Calculated properties

compound	symmetry	functional	refractive index (589 nm, 13° from c)	index of refraction at 589 nm along a principal axis tilted 14° from a	refractive index at 589 nm for light polarized along b
Ti3OCl7	Cm	r²SCAN+U+rVV10 shifted to the HSE06 gap	1.92	2.03	2.09